First-principles data

Compound & Symmetry & System & Functional & Remark & Result \\
\hline
Mn2 Ni9 Sb1 & P4/mmm, No. 123 & - & SevenNet-0 (machine-learned potential) & - & volume 11.8 Å³/atom \\
Cs2 Li1 Np3 S8 & P1, No. 1 & - & r²SCAN+rVV10 & - & volume 31.9 Å³/atom \\
Zr5CoSb3 & P63/mcm & 121Sb Mössbauer spectrum & r2SCAN & - & isomer shift against InSb (Sb) 1.86 mm/s; quadrupole coupling (Sb) 2.90 mm/s; field gradient Vzz (Sb) -6.62 ×10²¹ V/m²; field gradient's asymmetry (Sb) 0.78 \\
In2 O6 Sn1 Sr1 & R-3, No. 148 & - & PBEsol & - & mean electronic relative permittivity 3.747; long-wavelength refractive index (mean over directions) 1.936; birefringence (extraordinary less ordinary index) -0.250 \\
Al1 Mo1 V6 & Pm-3, No. 200 & neutral molybdenum on the vanadium site, relative to the pure elements, supercell of 32 atoms & PBEsol & - & defect formation energy -0.12 eV \\
Yb3Ge5 on a ZnO(0001) substrate & - & - & r²SCAN with HSE06 band edges & this method failed its lab check & electron barrier -0.40 eV; hole barrier 2.90 eV \\
Co3 Fe2 Ga2 Rh1 & Fmmm, No. 69 & - & HISS & - & density of states within about 0.4 eV of the Fermi level 0.211 states/eV per atom; spin polarisation near the Fermi level -7.92 %; highest zone-centre vibration of the computed cell 288.8 cm⁻¹; largest spin moment on one atom 3.358 μB; energy of mixing from Co2FeGa and Rh2FeGa in the P4/mmm structure -39.98 meV/atom \\
Au1 Pd1 Ti3 & I4mm, No. 107 & - & r2SCAN & - & states at the Fermi level per eV per atom of its element (Ti 3d) 0.59; states at the Fermi level per eV per atom of its element (Pd 4d) 0.12; states at the Fermi level per eV per atom of its element (Au 5d) 0.051 \\
Bi14 Mo5 O36 & C2, No. 5 & nitrogen substituting for oxygen, Wyckoff 4c, x = 0.2, y = 0.75, z = 0.96, in the chemical potential limit that most favors the defect & r²SCAN with HSE06 band edges & - & formation energy with Fermi level in mid gap 2.54 eV \\
Pd1 Sb3 Zr5 & P63/mcm, No. 193 & spin-unpolarized & r2SCAN & - & volume 21.2 Å³/atom \\
Cl8 Mn3 Tl2 & C2/m, No. 12 & - & r²SCAN+U+rVV10 & - & vibrational free energy (50 K) 24 meV/atom; vibrational free energy (100 K) 17 meV/atom; vibrational free energy (200 K) -8 meV/atom; vibrational free energy (298 K) -45 meV/atom; vibrational free energy (600 K) -202 meV/atom; vibrational free energy (1000 K) -470 meV/atom \\
Ce1 In3 Sc2 & P4/mmm, No. 123 & - & PET-OMat-S (machine-learned potential) & - & lowest optical phonon at the zone centre (negative if imaginary) 63.45 cm⁻¹ \\